Ta2C (space group Pnma, orthorhombic)
functional: r2SCAN
Bader partial charge averaged over Ta sites: 1.02 e
Bader partial charge averaged over C sites: -2.04 e

MgSr2As2 (space group Cmc21, orthorhombic)
functional: r²SCAN+rVV10
Bader partial charge averaged over Sr sites: 1.41 e
Bader partial charge averaged over Mg sites: 1.55 e
Bader partial charge averaged over As sites: -2.18 e

AlCu (space group Cm, monoclinic)
functional: r2SCAN
Bader partial charge averaged over Cu sites: -0.90 e
Bader partial charge averaged over Al sites: 0.90 e

ScZrPd2 (space group P4/mmm)
functional: r2SCAN
Bader partial charge averaged over Sc sites: 1.60 e
Bader partial charge averaged over Zr sites: 1.55 e
Bader partial charge averaged over Pd sites: -1.57 e

TiCe3Li3S8 (space group R-3m, rhombohedral)
functional: r2SCAN
Bader partial charge averaged over Li sites: 0.91 e
Bader partial charge averaged over Ce sites: 1.87 e
Bader partial charge averaged over Ti sites: 1.91 e
Bader partial charge averaged over S sites: -1.28 e

Ti3MoRh (space group Cmcm)
functional: r2SCAN
Bader partial charge averaged over Ti sites: 1.04 e
Bader partial charge averaged over Mo sites: -1.16 e
Bader partial charge averaged over Rh sites: -1.96 e

LaEu2Pt3Pb3 (space group Amm2)
functional: r2SCAN
Bader partial charge averaged over La sites: 1.54 e
Bader partial charge averaged over Eu sites: 1.34 e
Bader partial charge averaged over Pt sites: -1.34 e
Bader partial charge averaged over Pb sites: -0.06 e

AgRbCsSb (space group Ama2, orthorhombic)
functional: r²SCAN+rVV10
Bader partial charge averaged over Cs sites: 0.68 e
Bader partial charge averaged over Rb sites: 0.74 e
Bader partial charge averaged over Ag sites: -0.34 e
Bader partial charge averaged over Sb sites: -1.07 e

Sc4GeSe2 (space group Cmcm)
functional: r2SCAN
Bader partial charge averaged over Sc sites: 1.40 e
Bader partial charge averaged over Ge sites: -2.23 e
Bader partial charge averaged over Se sites: -1.69 e

La3Pd7B2 (space group R-3m)
functional: r2SCAN
Bader partial charge averaged over La sites: 1.39 e
Bader partial charge averaged over Pd sites: -0.60 e
Bader partial charge averaged over B sites: 0.03 e

Tl3I2Cl (space group C2/c, monoclinic)
functional: r²SCAN+rVV10
Bader partial charge averaged over Tl sites: 0.63 e
Bader partial charge averaged over I sites: -0.58 e
Bader partial charge averaged over Cl sites: -0.73 e

FeSc3C4 (space group Immm, orthorhombic)
functional: r2SCAN
Bader partial charge averaged over Sc sites: 1.65 e
Bader partial charge averaged over Fe sites: 0.34 e
Bader partial charge averaged over C sites: -1.32 e

MnCu2Cs3Br8 (space group P-3m1, trigonal)
functional: r²SCAN+U+rVV10
Bader partial charge averaged over Cs sites: 0.86 e
Bader partial charge averaged over Cu sites: 0.68 e
Bader partial charge averaged over Mn sites: 1.35 e
Bader partial charge averaged over Br sites: -0.66 e

ZnNaSb (space group P4/nmm, tetragonal)
functional: r2SCAN
Bader partial charge averaged over Na sites: 0.83 e
Bader partial charge averaged over Zn sites: 0.31 e
Bader partial charge averaged over Sb sites: -1.14 e

AlZn6CuBa2 (space group R-3m, rhombohedral)
functional: r2SCAN
Bader partial charge averaged over Ba sites: 1.18 e
Bader partial charge averaged over Cu sites: -0.51 e
Bader partial charge averaged over Zn sites: -0.36 e
Bader partial charge averaged over Al sites: 0.27 e

FeCo2Si (space group P4/mmm, tetragonal)
functional: r2SCAN
Bader partial charge averaged over Co sites: -0.29 e
Bader partial charge averaged over Fe sites: 0.43 e
Bader partial charge averaged over Si sites: 0.15 e